| Crystal | Symmetry | System | measured | Method | Remark | Result |
|---|---|---|---|---|---|---|
| orthorhombic Ga1 O4 Sb1 | Pnc2, orthorhombic | non-spin-polarized | Ga1 O4 Sb1 (rutile, P42/mnm): density 6.54 g/cm³ | DFT (r2SCAN) | - | density 6.68 g/cm³; cohesive energy 4.57 eV/atom |
| cubic ordered Hf₀.₅Ti₀.₅Fe₂ | F4̄3m, cubic | - | - | DFT (r2SCAN) | - | density 8.96 g/cm³; energy above competing phases -3 meV/atom; cohesive energy 5.19 eV/atom; states at Fermi level 0.59 per eV per atom |
| hexagonal B4 Na3 O12 Y3 | P6₃mc, hexagonal | - | - | r²SCAN+rVV10 | - | density 3.19 g/cm³; energy above competing phases 24 meV/atom; cohesive energy 6.47 eV/atom |
| orthorhombic B1 Nb1 Si1 | Cmcm, orthorhombic | - | - | DFT (r2SCAN) | - | density 6.18 g/cm³; energy above competing phases 39 meV/atom; states at Fermi level 0.23 per eV per atom |
| Ge₁₁As₁₆Te₇₃ glass (at.%) | - | - | - | r²SCAN+rVV10 | a learned potential made the glass | density 5.49 g/cm³ |
| (B₂O₃)₀.₃₅₁(SiO₂)₀.₄₇₃(CaO)₀.₁₇₆ glass | - | - | - | r²SCAN+rVV10 | a learned potential made the glass | density 2.196 g/cm³; Young's modulus 44.784 GPa; mean coordination of the cations 3.844; mean bond length 1.691 Å; formation energy -2.797 eV/atom |
| monoclinic Cs1 Hf6 N9 Sr1 | C2, monoclinic | - | - | DFT (r2SCAN) | - | density 9.25 g/cm³; cohesive energy 6.60 eV/atom |
| triclinic Cu1 Mg1 O7 P2 | P1̄, triclinic | - | - | r²SCAN+U | - | density 3.69 g/cm³; energy above competing phases -12 meV/atom |
| Sr2AuPd3Ga4 | P-4m2 | - | - | DFT (r2SCAN) | - | density 7.917 g/cm³; mean distance to the nearest neighbour 2.719 Å; lattice constant a 4.473 Å; lattice constant c 10.17 Å; mean distance from the Au site to its 4 nearest neighbours 2.580 Å |
| Bi3AlSb2O11 | Pc | - | - | DFT (r2SCAN) | - | density 8.41 g/cm³; energy above competing phases 5 meV/atom; cohesive energy 4.50 eV/atom |
| orthorhombic Cd3 S1 Se2 | Cmc2₁, orthorhombic | - | - | DFT (PBEsol) | - | density 5.418 g/cm³; lattice constant c 6.914 Å; mean distance from the Cd site to its 4 nearest neighbours 2.597 Å |
| amorphous Ge8Te60S32 | - | - | - | r²SCAN+rVV10 | a learned potential made the glass | density 4.72 g/cm³ |
| tetragonal ordered Sc₀.₈In₀.₂N | I4/m, tetragonal | - | - | DFT (r2SCAN) | - | density 5.168 g/cm³; mean distance to the nearest neighbour 2.215 Å; lattice constant a 7.188 Å; lattice constant c 4.536 Å; mean distance from the In site to its 6 nearest neighbours 2.319 Å |
| CsZnAsO4 | P21/c | - | - | DFT (r2SCAN) | - | density 4.46 g/cm³; energy above competing phases -64 meV/atom; cohesive energy 4.05 eV/atom |
| rhombohedral As2 La1 Th1 | R3̄m, rhombohedral | - | - | r²SCAN+rVV10 | - | density 7.71 g/cm³; energy above competing phases -4 meV/atom; cohesive energy 5.90 eV/atom; states at Fermi level 0.40 per eV per atom |
| cubic Laves phase LaAl₂ | Fd3̄m, cubic | - | density 4.74 g/cm³ (X-ray density) | DFT (r2SCAN) | - | density 4.76 g/cm³; energy above competing phases -66 meV/atom; cohesive energy 4.25 eV/atom; states at Fermi level 0.62 per eV per atom |
| amorphous Pb19Al15La15Te51 oxide | - | - | - | r²SCAN+rVV10 | a learned potential made the glass | density 5.90 g/cm³ |
| CaMoO3 | P21/m | - | CaMoO3 (perovskite type, Pnma): density 5.171 g/cm³ (X-ray cell volume) | r²SCAN+rVV10 | - | density 5.47 g/cm³; energy above competing phases 45 meV/atom; cohesive energy 6.00 eV/atom |
| trigonal Cu1 S1 Sc1 Se1 | P3m1, trigonal | - | - | DFT (r2SCAN) | - | density 4.62 g/cm³; energy above competing phases 15 meV/atom; cohesive energy 4.73 eV/atom |
| Sb₅₅Te₄₀S₅ glass (at.%) | - | - | - | r²SCAN+rVV10 | a learned potential made the glass | density 5.889 g/cm³; Young's modulus 24.396 GPa; mean coordination 2.770; mean bond length 2.876 Å; formation energy 0.023 eV/atom |
| hexagonal B2 C1 Nb2 | P6̄m2, hexagonal | - | - | DFT (r2SCAN) | - | density 7.27 g/cm³; energy above competing phases 35 meV/atom; cohesive energy 7.27 eV/atom; states at Fermi level 0.31 per eV per atom |
| rhombohedral Bi1 Cl6 Li1 Na2 | R3, rhombohedral | - | - | DFT (r2SCAN) | - | density 3.128 g/cm³; mean distance to the nearest neighbour 2.646 Å; lattice constant a 6.883 Å; lattice constant c 18.42 Å; mean distance from the Na site to its 6 nearest neighbours 2.811 Å |
| triclinic Bi7 Ca1 La7 O32 Te1 | P1, triclinic | - | - | DFT (r2SCAN) | - | density 7.37 g/cm³; energy above competing phases 38 meV/atom; cohesive energy 5.01 eV/atom |
| Y2Pt4ZnSn3 | P-4m2 | - | - | DFT (r2SCAN) | - | density 11 g/cm³ |
| Sb₂₄Te₂₈Se₂₈S₂₀ glass (at.%) | - | - | - | r²SCAN+rVV10 | - | density 5.019 g/cm³; mean bond length 2.622 Å; formation energy -0.063 eV/atom |
| CuTiS2 | Pmn21 | - | - | r²SCAN+rVV10 | - | density 4.53 g/cm³; energy above competing phases 91 meV/atom; cohesive energy 4.91 eV/atom; states at Fermi level 0.35 per eV per atom |
| MnP-type RuP | - | - | density 8.194 g/cm³ (x-ray) | DFT (r2SCAN) | - | density 8.13 g/cm³; energy above competing phases -25 meV/atom; cohesive energy 5.47 eV/atom; states at Fermi level 0.19 per eV per atom |
| KNaBa7Al12O24Te | R3m | - | - | DFT (r2SCAN) | - | density 3.43 g/cm³; energy above competing phases 12 meV/atom; cohesive energy 5.94 eV/atom |
| Th2SiS | I41/amd | - | - | DFT (r2SCAN) | - | density 8.46 g/cm³; energy above competing phases -11 meV/atom; cohesive energy 6.31 eV/atom; states at Fermi level 0.62 per eV per atom |
| hexagonal Ge3 La1 Mo1 | P6₃/mmc, hexagonal | - | - | DFT (r2SCAN) | - | density 7.57 g/cm³; energy above competing phases 10 meV/atom; cohesive energy 4.75 eV/atom; states at Fermi level 0.32 per eV per atom |
| ZnO–In₂O₃ glass (68.4 mol% ZnO, 31.6 mol% In₂O₃) | - | - | - | r²SCAN+rVV10 | a learned potential made the glass | density 6.423 g/cm³; Young's modulus 107.661 GPa; mean coordination of the cations 4.887; mean bond length 2.085 Å; formation energy -1.665 eV/atom |
| tetragonal Co2 Si2 Y1 | I4/mmm, tetragonal | - | - | DFT (r2SCAN) | - | density 6.05 g/cm³; energy above competing phases -96 meV/atom; cohesive energy 5.34 eV/atom; states at Fermi level 0.42 per eV per atom |